First-principles data

| Crystal | Space group | Theory | Result |
|---|---|---|---|
| TmRuGa₃ | Pm-3m | r2SCAN | electron phonon coupling lambda 0.37; three lowest branches share of lambda 18 %; superconducting temperature without 4f moments 0.11 K; superconducting temperature anisotropic without 4f moments 0.13 K; superconducting temperature by McMillan's formula without 4f moments 0.13 K; superconducting temperature by Allen and Dynes formula without 4f moments 0.13 K |
| La₃As₂Te | P-3m1 | r2SCAN | electron phonon coupling lambda 0.16; three lowest branches share of lambda 9 %; superconducting temperature 0.00 K; superconducting temperature anisotropic 0.00 K; Sommerfeld coefficient with phonon enhancement 4.6 mJ/(K² mol of formula units); states of both spins at Fermi level 0.28 per eV per atom |
| MoSi2-type Hf2Cu | I4/mmm | r2SCAN | electron phonon coupling lambda 0.32; three lowest branches share of lambda 59 %; superconducting temperature 0.00 K; superconducting temperature anisotropic 0.00 K; Sommerfeld coefficient with phonon enhancement 4.6 mJ/(K² mol of formula units); states of both spins at Fermi level 0.49 per eV per atom |
| ullmannite-type NiSbSe | - | r2SCAN | electron phonon coupling lambda 0.27; three lowest branches share of lambda 11 %; superconducting temperature 0.00 K; superconducting temperature anisotropic 0.00 K; Sommerfeld coefficient with phonon enhancement 4.9 mJ/(K² mol of formula units); states of both spins at Fermi level 0.55 per eV per atom |
| WMo3 | P2/m | r2SCAN | electron phonon coupling lambda 0.37; three lowest branches share of lambda 26 %; superconducting temperature 0.23 K; superconducting temperature anisotropic 0.35 K; superconducting temperature by McMillan's formula 0.26 K; superconducting temperature by Allen and Dynes formula 0.27 K |
| Ti₃TaC₄ | Pm-3m | r2SCAN | electron phonon coupling lambda 0.38; three lowest branches share of lambda 21 %; superconducting temperature 0.45 K; superconducting temperature anisotropic 0.53 K; superconducting temperature by McMillan's formula 0.55 K; superconducting temperature by Allen and Dynes formula 0.55 K |
| D019 WIr3 | P63/mmc | r2SCAN | electron phonon coupling lambda 0.40; three lowest branches share of lambda 11 %; superconducting temperature 0.38 K; superconducting temperature anisotropic 0.40 K; superconducting temperature by McMillan's formula 0.42 K; superconducting temperature by Allen and Dynes formula 0.42 K |